Calculated properties

Within r²SCAN, Y3C2Bi (P63/mmc) is found to have a plasma energy of 3.99 eV, a Fermi velocity v<sub>F</sub> (rms) of 4.32 ×10⁵ m/s, an interconnect figure of merit ρλ of 21.6 ×10⁻¹⁶ Ω m², a plasma frequency along the direction where it is lowest of 0.69 eV, a largest principal value of ω<sub>p</sub> of 4.86 eV and a ρλ product along the best axis of 15.1 ×10⁻¹⁶ Ω m².

CaAu<sub>2</sub>GaAl (#129) was studied in r²SCAN, where its plasma energy equals 5.30 eV, its Fermi velocity v<sub>F</sub> (rms) equals 7.64 ×10⁵ m/s, its interconnect figure of merit ρλ equals 13.8 ×10⁻¹⁶ Ω m², its plasma frequency along the direction where it is lowest equals 2.68 eV, its largest principal value of ω<sub>p</sub> equals 6.21 eV and its ρλ product along the best axis equals 10.1 ×10⁻¹⁶ Ω m².

La<sub>2</sub>Ag<sub>3</sub>Au (#25) was studied in r²SCAN, where its plasma energy equals 4.22 eV, its Fermi velocity v<sub>F</sub> (rms) equals 4.72 ×10⁵ m/s, its interconnect figure of merit ρλ equals 14.3 ×10⁻¹⁶ Ω m², its plasma frequency along the direction where it is lowest equals 3.70 eV, its largest principal value of ω<sub>p</sub> equals 4.50 eV and its ρλ product along the best axis equals 12.1 ×10⁻¹⁶ Ω m².

Sc<sub>3</sub>Co<sub>2</sub>Ge<sub>4</sub> (#12) was studied in r²SCAN, where its plasma energy equals 2.20 eV, its Fermi velocity v<sub>F</sub> (rms) equals 2.42 ×10⁵ m/s, its interconnect figure of merit ρλ equals 27.5 ×10⁻¹⁶ Ω m², its plasma frequency along the direction where it is lowest equals 1.77 eV, its largest principal value of ω<sub>p</sub> equals 2.43 eV and its ρλ product along the best axis equals 22.6 ×10⁻¹⁶ Ω m².

Within r²SCAN, Ag<sub>6</sub>Zn<sub>6</sub>Ga (#191) is found to have a plasma energy of 5.60 eV, a Fermi velocity v<sub>F</sub> (rms) of 8.74 ×10⁵ m/s, an interconnect figure of merit ρλ of 15.2 ×10⁻¹⁶ Ω m², a plasma frequency along the direction where it is lowest of 5.46 eV, a largest principal value of ω<sub>p</sub> of 5.88 eV and a ρλ product along the best axis of 15.1 ×10⁻¹⁶ Ω m².

ordered In<sub>0.4</sub>Ga<sub>0.6</sub> (#166) was studied in r²SCAN, where its plasma energy equals 8.21 eV, its Fermi velocity v<sub>F</sub> (rms) equals 11.9 ×10⁵ m/s, its interconnect figure of merit ρλ equals 8.98 ×10⁻¹⁶ Ω m², its plasma frequency along the direction where it is lowest equals 7.46 eV, its largest principal value of ω<sub>p</sub> equals 8.56 eV and its ρλ product along the best axis equals 8.39 ×10⁻¹⁶ Ω m².

Sc<sub>2</sub>HfPd (#123) was studied in r²SCAN, where its plasma energy equals 3.35 eV, its Fermi velocity v<sub>F</sub> (rms) equals 3.30 ×10⁵ m/s, its interconnect figure of merit ρλ equals 15.7 ×10⁻¹⁶ Ω m², its plasma frequency along the direction where it is lowest equals 2.20 eV, its largest principal value of ω<sub>p</sub> equals 3.80 eV and its ρλ product along the best axis equals 12.4 ×10⁻¹⁶ Ω m².

LaCoAg (#51) was studied in r²SCAN, where its plasma energy equals 2.36 eV, its Fermi velocity v<sub>F</sub> (rms) equals 3.03 ×10⁵ m/s, its interconnect figure of merit ρλ equals 28.6 ×10⁻¹⁶ Ω m², its plasma frequency along the direction where it is lowest equals 2.14 eV, its largest principal value of ω<sub>p</sub> equals 2.64 eV and its ρλ product along the best axis equals 22.6 ×10⁻¹⁶ Ω m².

Within r²SCAN, CuAg4Au4 (I4/mmm) is found to have a plasma energy of 7.57 eV, a Fermi velocity v<sub>F</sub> (rms) of 11.9 ×10⁵ m/s, an interconnect figure of merit ρλ of 10.6 ×10⁻¹⁶ Ω m², a plasma frequency along the direction where it is lowest of 7.35 eV, a largest principal value of ω<sub>p</sub> of 7.68 eV and a ρλ product along the best axis of 10.4 ×10⁻¹⁶ Ω m².

L12 Pt<sub>3</sub>Ga was studied in r²SCAN, where its plasma energy equals 4.13 eV, its Fermi velocity v<sub>F</sub> (rms) equals 3.75 ×10⁵ m/s and its interconnect figure of merit ρλ equals 11.3 ×10⁻¹⁶ Ω m².

Y<sub>8</sub>Co (#189) was studied in r²SCAN, where its plasma energy equals 1.20 eV, its Fermi velocity v<sub>F</sub> (rms) equals 1.61 ×10⁵ m/s, its interconnect figure of merit ρλ equals 61.9 ×10⁻¹⁶ Ω m², its plasma frequency along the direction where it is lowest equals 0.81 eV, its largest principal value of ω<sub>p</sub> equals 1.73 eV and its ρλ product along the best axis equals 32.6 ×10⁻¹⁶ Ω m².

Sm<sub>10</sub>Au<sub>3</sub>As<sub>8</sub>O<sub>10</sub> (#87) was studied in r²SCAN, where its plasma energy equals 2.79 eV, its Fermi velocity v<sub>F</sub> (rms) equals 10.8 ×10⁵ m/s, its interconnect figure of merit ρλ equals 68.6 ×10⁻¹⁶ Ω m², its plasma frequency along the direction where it is lowest equals 0.14 eV, its largest principal value of ω<sub>p</sub> equals 3.41 eV and its ρλ product along the best axis equals 45.8 ×10⁻¹⁶ Ω m².

Sr<sub>2</sub>Pt<sub>3</sub>AgAs<sub>4</sub> (#115) was studied in r²SCAN, where its plasma energy equals 3.91 eV, its Fermi velocity v<sub>F</sub> (rms) equals 6.86 ×10⁵ m/s, its interconnect figure of merit ρλ equals 22.8 ×10⁻¹⁶ Ω m², its plasma frequency along the direction where it is lowest equals 2.71 eV, its largest principal value of ω<sub>p</sub> equals 4.39 eV and its ρλ product along the best axis equals 18.2 ×10⁻¹⁶ Ω m².

Within r²SCAN, Chevrel phase HoMo<sub>6</sub>Se<sub>8</sub> is found to have a plasma energy of 1.25 eV, a Fermi velocity v<sub>F</sub> (rms) of 1.53 ×10⁵ m/s, an interconnect figure of merit ρλ of 51.5 ×10⁻¹⁶ Ω m², a plasma frequency along the direction where it is lowest of 0.86 eV, a largest principal value of ω<sub>p</sub> of 1.78 eV and a ρλ product along the best axis of 25.5 ×10⁻¹⁶ Ω m².

Within r²SCAN, V<sub>3</sub>GaC (#63) is found to have a plasma energy of 2.65 eV, a Fermi velocity v<sub>F</sub> (rms) of 2.46 ×10⁵ m/s, an interconnect figure of merit ρλ of 18.7 ×10⁻¹⁶ Ω m², a plasma frequency along the direction where it is lowest of 2.05 eV, a largest principal value of ω<sub>p</sub> of 2.94 eV and a ρλ product along the best axis of 15.5 ×10⁻¹⁶ Ω m².

Within r²SCAN, Mg<sub>8</sub>RuSn<sub>2</sub> (#71) is found to have a plasma energy of 3.75 eV, a Fermi velocity v<sub>F</sub> (rms) of 6.72 ×10⁵ m/s, an interconnect figure of merit ρλ of 24.9 ×10⁻¹⁶ Ω m², a plasma frequency along the direction where it is lowest of 3.54 eV, a largest principal value of ω<sub>p</sub> of 4.06 eV and a ρλ product along the best axis of 22.1 ×10⁻¹⁶ Ω m².

Within r²SCAN, Sc<sub>3</sub>Ir<sub>7</sub>B<sub>2</sub> (#65) is found to have a plasma energy of 2.71 eV, a Fermi velocity v<sub>F</sub> (rms) of 2.97 ×10⁵ m/s, an interconnect figure of merit ρλ of 21.2 ×10⁻¹⁶ Ω m², a plasma frequency along the direction where it is lowest of 2.06 eV, a largest principal value of ω<sub>p</sub> of 3.11 eV and a ρλ product along the best axis of 17.2 ×10⁻¹⁶ Ω m².

Within r²SCAN, Zr<sub>3</sub>Fe<sub>4</sub>As<sub>4</sub> (#6) is found to have a plasma energy of 1.02 eV, a Fermi velocity v<sub>F</sub> (rms) of 1.61 ×10⁵ m/s, an interconnect figure of merit ρλ of 81.8 ×10⁻¹⁶ Ω m², a plasma frequency along the direction where it is lowest of 0.76 eV, a largest principal value of ω<sub>p</sub> of 1.17 eV and a ρλ product along the best axis of 64.5 ×10⁻¹⁶ Ω m².

Within r²SCAN, CuAg<sub>2</sub>Au<sub>8</sub> (#12) is found to have a plasma energy of 7.63 eV, a Fermi velocity v<sub>F</sub> (rms) of 12.0 ×10⁵ m/s, an interconnect figure of merit ρλ of 10.4 ×10⁻¹⁶ Ω m², a plasma frequency along the direction where it is lowest of 7.42 eV, a largest principal value of ω<sub>p</sub> of 7.80 eV and a ρλ product along the best axis of 10.1 ×10⁻¹⁶ Ω m².

ScCuAu<sub>2</sub> (#59) was studied in r²SCAN, where its plasma energy equals 5.41 eV, its Fermi velocity v<sub>F</sub> (rms) equals 6.62 ×10⁵ m/s, its interconnect figure of merit ρλ equals 11.9 ×10⁻¹⁶ Ω m², its plasma frequency along the direction where it is lowest equals 4.45 eV, its largest principal value of ω<sub>p</sub> equals 5.91 eV and its ρλ product along the best axis equals 10.2 ×10⁻¹⁶ Ω m².

Within r²SCAN, Au8In2Bi (P-1) is found to have a plasma energy of 4.93 eV, a Fermi velocity v<sub>F</sub> (rms) of 8.12 ×10⁵ m/s, an interconnect figure of merit ρλ of 17.9 ×10⁻¹⁶ Ω m², a plasma frequency along the direction where it is lowest of 4.17 eV, a largest principal value of ω<sub>p</sub> of 5.62 eV and a ρλ product along the best axis of 14.8 ×10⁻¹⁶ Ω m².

Ca<sub>5</sub>Pd<sub>2</sub>Sn (#140) was studied in r²SCAN, where its plasma energy equals 2.38 eV, its Fermi velocity v<sub>F</sub> (rms) equals 3.21 ×10⁵ m/s, its interconnect figure of merit ρλ equals 30.5 ×10⁻¹⁶ Ω m², its plasma frequency along the direction where it is lowest equals 2.19 eV, its largest principal value of ω<sub>p</sub> equals 2.46 eV and its ρλ product along the best axis equals 29.0 ×10⁻¹⁶ Ω m².

Within r²SCAN, Mg2TaRh5B2 (P4/mbm) is found to have a plasma energy of 2.86 eV, a Fermi velocity v<sub>F</sub> (rms) of 4.19 ×10⁵ m/s, an interconnect figure of merit ρλ of 28.2 ×10⁻¹⁶ Ω m², a plasma frequency along the direction where it is lowest of 2.74 eV, a largest principal value of ω<sub>p</sub> of 3.08 eV and a ρλ product along the best axis of 20.8 ×10⁻¹⁶ Ω m².

Within r²SCAN, HfZrAu (#107) is found to have a plasma energy of 3.61 eV, a Fermi velocity v<sub>F</sub> (rms) of 5.15 ×10⁵ m/s, an interconnect figure of merit ρλ of 21.2 ×10⁻¹⁶ Ω m², a plasma frequency along the direction where it is lowest of 3.16 eV, a largest principal value of ω<sub>p</sub> of 3.81 eV and a ρλ product along the best axis of 19.1 ×10⁻¹⁶ Ω m².

Within r²SCAN, LaIrSiN (#129) is found to have a plasma energy of 3.84 eV, a Fermi velocity v<sub>F</sub> (rms) of 6.01 ×10⁵ m/s, an interconnect figure of merit ρλ of 20.3 ×10⁻¹⁶ Ω m², a plasma frequency along the direction where it is lowest of 3.76 eV, a largest principal value of ω<sub>p</sub> of 4.01 eV and a ρλ product along the best axis of 20.1 ×10⁻¹⁶ Ω m².

La<sub>4</sub>Zn<sub>2</sub>O (#139) was studied in r²SCAN, where its plasma energy equals 2.38 eV, its Fermi velocity v<sub>F</sub> (rms) equals 3.73 ×10⁵ m/s, its interconnect figure of merit ρλ equals 33.9 ×10⁻¹⁶ Ω m², its plasma frequency along the direction where it is lowest equals 2.34 eV, its largest principal value of ω<sub>p</sub> equals 2.45 eV and its ρλ product along the best axis equals 33.1 ×10⁻¹⁶ Ω m².

FeNi<sub>5</sub>Al<sub>4</sub> (#123) was studied in r²SCAN, where its plasma energy equals 5.73 eV, its Fermi velocity v<sub>F</sub> (rms) equals 5.36 ×10⁵ m/s, its interconnect figure of merit ρλ equals 8.83 ×10⁻¹⁶ Ω m², its plasma frequency along the direction where it is lowest equals 5.18 eV, its largest principal value of ω<sub>p</sub> equals 5.98 eV and its ρλ product along the best axis equals 7.88 ×10⁻¹⁶ Ω m².

Within r²SCAN, Ba<sub>2</sub>RhPtGe (#129) is found to have a plasma energy of 2.34 eV, a Fermi velocity v<sub>F</sub> (rms) of 4.14 ×10⁵ m/s, an interconnect figure of merit ρλ of 38.6 ×10⁻¹⁶ Ω m², a plasma frequency along the direction where it is lowest of 1.14 eV, a largest principal value of ω<sub>p</sub> of 2.75 eV and a ρλ product along the best axis of 28.0 ×10⁻¹⁶ Ω m².

La<sub>3</sub>Ag<sub>3</sub>Ga<sub>8</sub> (#71) was studied in r²SCAN, where its plasma energy equals 2.75 eV, its Fermi velocity v<sub>F</sub> (rms) equals 5.03 ×10⁵ m/s, its interconnect figure of merit ρλ equals 36.2 ×10⁻¹⁶ Ω m², its plasma frequency along the direction where it is lowest equals 2.16 eV, its largest principal value of ω<sub>p</sub> equals 3.01 eV and its ρλ product along the best axis equals 30.2 ×10⁻¹⁶ Ω m².

LaPdGeSi (#63) was studied in r²SCAN, where its plasma energy equals 4.33 eV, its Fermi velocity v<sub>F</sub> (rms) equals 6.22 ×10⁵ m/s, its interconnect figure of merit ρλ equals 17.5 ×10⁻¹⁶ Ω m², its plasma frequency along the direction where it is lowest equals 3.26 eV, its largest principal value of ω<sub>p</sub> equals 4.89 eV and its ρλ product along the best axis equals 14.7 ×10⁻¹⁶ Ω m².

Within r2SCAN+rVV10, La4PdPTe2 (P2/m) is found to have a plasma energy of 1.97 eV, a Fermi velocity v<sub>F</sub> (rms) of 2.56 ×10⁵ m/s, an interconnect figure of merit ρλ of 33.8 ×10⁻¹⁶ Ω m², a plasma frequency along the direction where it is lowest of 1.43 eV, a largest principal value of ω<sub>p</sub> of 2.34 eV and a ρλ product along the best axis of 25.0 ×10⁻¹⁶ Ω m².

NaLi<sub>4</sub>Pa<sub>3</sub>Se<sub>8</sub> (#166) was studied in r²SCAN, where its plasma energy equals 0.97 eV, its Fermi velocity v<sub>F</sub> (rms) equals 1.46 ×10⁵ m/s, its interconnect figure of merit ρλ equals 82.1 ×10⁻¹⁶ Ω m², its plasma frequency along the direction where it is lowest equals 0.77 eV, its largest principal value of ω<sub>p</sub> equals 1.05 eV and its ρλ product along the best axis equals 70.2 ×10⁻¹⁶ Ω m².